Computed values

At the r2SCAN level, AgCuCdSnSe4 in I-4, #82 shows a reflectance at 589 nm of 19.67 %, a refractive index at 589 nm of 2.339, an extinction coefficient at 589 nm of 0.706, a refractive index at 193 nm of 1.987 and an extinction coefficient at 193 nm of 1.862. At the PBEsol level, LaReIn5 in P4/mmm, #123 shows a reflectance at 589 nm of 53.58 %, a refractive index at 589 nm of 3.793, an extinction coefficient at 589 nm of 3.116, a refractive index at 193 nm of 0.922 and an extinction coefficient at 193 nm of 2.472. At the r2SCAN level, MnPt2Ni3 in Pmmm, #47 (at 4 gigapascals) shows a reflectance at 589 nm of 64.84 %, a refractive index at 589 nm of 2.819, an extinction coefficient at 589 nm of 4.181, a refractive index at 193 nm of 1.232 and an extinction coefficient at 193 nm of 1.797. At the PBEsol level, silver gallium oxide in Pna21, #33 (-0.5% isotropic strain within the (100) plane) shows a reflectance at 589 nm of 15.51 %, a refractive index at 589 nm of 2.213, an extinction coefficient at 589 nm of 0.392, a refractive index at 193 nm of 1.912 and an extinction coefficient at 193 nm of 0.718.